Formula; Case; Method; Acceptor ionization energy (0/−) [eV]; (0/−) defect level below the bottom of the conduction band [eV]; (−/2−) defect level above the top of the valence band [eV]; (−/2−) defect level below the bottom of the conduction band [eV]
β-gallium oxide; Be-on-Ga substitution next to a Mg-on-Ga substitution; hybrid DFT (HSE06); 1.44; 2.75; 1.62; 2.57